## SrPd2In in Pmma
r²SCAN results
unscreened plasma energy of free electrons: 4.53 eV
least unscreened plasma energy over polarisations: 4.11 eV
lowest plasmon: 9.92 eV
plasmonic quality −ε1/ε2 at 633 nm: 0.56
sunlight absorbed by an opaque piece: 38 %
daylight through a 10 nm film: 33 %

## NaNi(SO<sub>4</sub>)F·2H<sub>2</sub>O in P2<sub>1</sub>/m
r2SCAN+U results
formation energy: -1.59 eV per atom